ThS2Cl2 (space group C2/m) was studied in r2SCAN+rVV10, where its theoretical monolayer bandgap Eg equals 2.70 eV, its theoretical smallest direct gap of the isolated layer equals 2.71 eV and its theoretical energy gap of an isolated layer including spin–orbit effects equals 2.72 eV.
Within hybrid DFT (HSE06), TeO2F2 (space group P4/mmm) (remark: The exfoliation energy lies outside the usual range, so it may be wrong) is found to have a theoretical monolayer bandgap Eg of 2.35 eV.
Within r2SCAN+rVV10, NpGeI6 (space group C2/m) is found to have a theoretical monolayer bandgap Eg of 0.89 eV, a theoretical smallest direct gap of the isolated layer of 0.96 eV and a theoretical energy gap of an isolated layer including spin–orbit effects of 0.86 eV.
Within hybrid DFT (HSE06), Y2GeCl2 (space group P-3m1) is found to have a theoretical monolayer bandgap Eg of 0.55 eV.
Within r2SCAN+rVV10, PdTe2Se2 (space group C2/m) is found to have a theoretical monolayer bandgap Eg of 0.00 eV.
Ag(PF6)2 (space group P-1) was studied in hybrid DFT (HSE06), where its theoretical monolayer bandgap Eg equals 2.93 eV.
ZrS2 (space group R-3m) was studied in r2SCAN+rVV10, where its theoretical monolayer bandgap Eg equals 1.53 eV and its theoretical smallest direct gap of the isolated layer equals 2.02 eV.
Tl2SnAs2O6 (space group P-3m1) was studied in r2SCAN+rVV10, where its theoretical monolayer bandgap Eg equals 3.62 eV, its theoretical smallest direct gap of the isolated layer equals 3.65 eV and its theoretical energy gap of an isolated layer including spin–orbit effects equals 3.61 eV.
Within hybrid DFT (HSE06), BeCN2 (space group Cm) is found to have a theoretical monolayer bandgap Eg of 3.93 eV.
Within hybrid DFT (HSE06), NbS3 (niobium trisulphide) (space group P-1) is found to have a theoretical monolayer bandgap Eg of 1.27 eV.
YNpCl6 (space group C2) was studied in hybrid DFT (HSE06), where its theoretical monolayer bandgap Eg equals 3.69 eV.
HfNI (space group R-3m) was studied in hybrid DFT (HSE06), where its theoretical monolayer bandgap Eg equals 1.81 eV.
Within hybrid DFT (HSE06), SrPb2As2 (space group R-3m) is found to have a theoretical monolayer bandgap Eg of 1.23 eV.
Zr2TeSe3 (space group Cc) was studied in hybrid DFT (HSE06), where its theoretical monolayer bandgap Eg equals 0.79 eV.
Within hybrid DFT (HSE06), Li2MnI4 (space group I-42m) is found to have a theoretical monolayer bandgap Eg of 4.63 eV.
Within hybrid DFT (HSE06), CdGeI4 (space group C2/m) is found to have a theoretical monolayer bandgap Eg of 2.81 eV.
CdGa2I6 (space group R3) was studied in hybrid DFT (HSE06), where its theoretical monolayer bandgap Eg equals 2.90 eV.